At the r2SCAN level, SnO2 (space group #43) shows a density of 3.87 g/cm³, an energy above competing phases of 532 meV/atom and a cohesive energy of 4.32 eV/atom. When SnO2 (P42/mnm) is measured, the density is 7 g/cm³ (288 to 298 K). When SnO2 (tetragonal, P42/mnm) is measured, the cohesive energy is 4.7372 eV per atom (0 K). According to r2SCAN+rVV10, amorphous In0.19Sb0.49Te0.32 (remark: a learned potential made the glass) has a density of 6.16 g/cm³. According to PBE0, Ca18Mg5PtO24 (space group P-1) has a density of 3.82 g/cm³ and an energy above competing phases of 104 meV/atom. According to r2SCAN, ThCu2RaS4 (space group #12) has a density of 6.04 g/cm³, an energy above competing phases of 8 meV/atom and a cohesive energy of 4.94 eV/atom. According to r2SCAN, MoW2 (space group #69) has a density of 16.22 g/cm³, a mean distance to the nearest neighbour of 2.736 Å, a lattice constant a of 3.162 Å, a lattice constant b of 4.475 Å, a lattice constant c of 13.41 Å and a mean distance from the W site to its 14 nearest neighbours of 2.921 Å. According to r2SCAN+rVV10, amorphous In91Sn9 oxide (remark: a learned potential made the glass) has a density of 6.89 g/cm³. At the r2SCAN level, Co13Ge3 (space group #221) shows a density of 9.04 g/cm³, a cohesive energy of 4.57 eV/atom and a states at Fermi level of 0.68 per eV per atom. At the r2SCAN level, Re3Mo4W4Si22 (space group #8) shows a density of 8.70 g/cm³, an energy above competing phases of 37 meV/atom, a cohesive energy of 5.80 eV/atom and a states at Fermi level of 0.22 per eV per atom. At the r2SCAN level, Ti2Zr2Si3 (space group #12) shows a density of 5.057 g/cm³, a mean distance to the nearest neighbour of 2.611 Å, a lattice constant a of 9.969 Å, a lattice constant b of 3.664 Å, a lattice constant c of 7.029 Å and a β of the conventional cell of 112.0 °. According to r2SCAN, Pd2PtCo (space group #119) has a density of 13.62 g/cm³, a mean distance to the nearest neighbour of 2.718 Å, a lattice constant a of 3.852 Å, a lattice constant c of 7.672 Å and a mean distance from the Pd site to its 12 nearest neighbours of 2.720 Å. According to r2SCAN, Mn2GeC (space group #194) has a density of 7.20 g/cm³, an energy above competing phases of 72 meV/atom, a cohesive energy of 4.56 eV/atom and a states at Fermi level of 0.12 per eV per atom. According to r2SCAN+rVV10, Sc5Bi4Te (space group I4/m) has a density of 7.46 g/cm³, an energy above competing phases of 8 meV/atom, a cohesive energy of 4.34 eV/atom and a states at Fermi level of 0.29 per eV per atom. At the r2SCAN+rVV10 level, amorphous In0.85Sn0.08Al0.07O1.54 (remark: a learned potential made the glass) shows a density of 6.70 g/cm³. At the r2SCAN+rVV10 level, amorphous As0.5Sb0.09P0.09S0.32 (remark: a learned potential made the glass) shows a density of 3.93 g/cm³. At the r2SCAN level, Hf2YN3 (space group #139) shows a density of 10.84 g/cm³, a mean distance to the nearest neighbour of 2.252 Å, a lattice constant a of 3.284 Å and a mean distance from the Hf site to its 6 nearest neighbours of 2.304 Å. According to r2SCAN, K3SnTe3 (space group C2/m) has a density of 3.57 g/cm³, an energy above competing phases of 6 meV/atom and a cohesive energy of 2.80 eV/atom. Experiment gives K3SnTe3 (monoclinic) a density of 3.66 g/cm³ (X-ray density). According to r2SCAN+rVV10, amorphous Ge0.47Te0.24S0.29 (remark: a learned potential made the glass) has a density of 4.51 g/cm³. At the r2SCAN level, Cd3ZnS2Te2 (space group #42) shows a density of 5.287 g/cm³, a mean distance to the nearest neighbour of 2.522 Å, a lattice constant a of 8.596 Å, a lattice constant b of 8.722 Å, a lattice constant c of 12.10 Å and a mean distance from the Zn site to its 4 nearest neighbours of 2.504 Å. According to r2SCAN+rVV10, ThHf3Zr4TeS23 (space group Pm) has a density of 4.77 g/cm³, an energy above competing phases of 49 meV/atom and a cohesive energy of 5.28 eV/atom. At the r2SCAN level, AlNiBaSi2 (space group #166) shows a density of 4.62 g/cm³, an energy above competing phases of 17 meV/atom, a cohesive energy of 4.46 eV/atom and a states at Fermi level of 0.40 per eV per atom. According to r2SCAN+D3(BJ), C2ZnN2Se2 (space group #14) has a density of 3.397 g/cm³, a mean distance to the nearest neighbour of 1.459 Å, a lattice constant a of 5.482 Å, a lattice constant b of 3.904 Å, a lattice constant c of 12.60 Å and a β of the conventional cell of 92.89 °. At the r2SCAN level, RuMg (space group #123) shows a density of 6.63 g/cm³, an energy above competing phases of 279 meV/atom, a cohesive energy of 3.84 eV/atom and a states at Fermi level of 0.62 per eV per atom. At the r2SCAN level, Zr8Li3N12 (space group #65) shows a density of 5.41 g/cm³, an energy above competing phases of 76 meV/atom, a cohesive energy of 6.31 eV/atom and a states at Fermi level of 0.28 per eV per atom. According to r2SCAN, Zn2BaGe2O7 (space group #63) has a density of 4.790 g/cm³, a mean distance to the nearest neighbour of 1.858 Å, a lattice constant a of 13.27 Å, a lattice constant b of 8.201 Å, a lattice constant c of 6.695 Å and a mean distance from Ge to its 4 nearest neighbours of 1.762 Å. According to r2SCAN, CaHfSi2O7 (space group C2) has a density of 4.74 g/cm³, an energy above competing phases of 1 meV/atom and a cohesive energy of 6.80 eV/atom. According to r2SCAN, BaO2 (space group #64) has a density of 5.31 g/cm³. When BaO2 (tetragonal, I4/mmm) is measured, the density is 5.43 g/cm³. According to r2SCAN, GaB (space group #2) has a density of 4.88 g/cm³, an energy above competing phases of 74 meV/atom, a cohesive energy of 4.44 eV/atom and a states at Fermi level of 0.16 per eV per atom. According to r2SCAN+rVV10, amorphous Ge0.27Se0.57S0.16 (remark: a learned potential made the glass) has a density of 3.802 g/cm³, a Young's modulus of 13.795 GPa, a mean coordination of 2.543, a mean bond length of 2.340 Å and a formation energy of -0.179 eV/atom. According to HSE06+D3, As2SeOBr2 (space group #6) has a density of 4.414 g/cm³, a mean distance to the nearest neighbour of 2.254 Å, a lattice constant a of 5.423 Å, a lattice constant b of 3.664 Å, a lattice constant c of 7.725 Å and a β of the conventional cell of 97.43 °. According to r2SCAN+rVV10, amorphous Ti0.5Zr0.36Si0.14O2 (remark: a learned potential made the glass) has a density of 4.28 g/cm³. According to r2SCAN, Au2Ir2Sc3 (space group #139) has a density of 12.49 g/cm³, an energy above competing phases of 66 meV/atom, a cohesive energy of 5.69 eV/atom and a states at Fermi level of 0.35 per eV per atom. At the r2SCAN+rVV10 level, Sc5N7 (space group #123) shows a density of 3.63 g/cm³, an energy above competing phases of 113 meV/atom, a cohesive energy of 6.33 eV/atom and a states at Fermi level of 0.02 per eV per atom.